Calculations on UPu2S4 (space group Pbam, No. 55) with r2SCAN yield a calculated band gap with spin-orbit coupling of 0.00 eV.
With r2SCAN, we obtain for Ag6AuZn (space group Amm2, No. 38) a calculated band gap with spin-orbit coupling of 0.00 eV.
Calculations on NdPtGa (space group Pnma) with r2SCAN (remark: 4f levels left out) yield a calculated band gap with spin-orbit coupling of 0.00 eV.
Calculations on PbBiInO6 (space group P42nm) with r2SCAN yield a calculated band gap with spin-orbit coupling of 0.00 eV.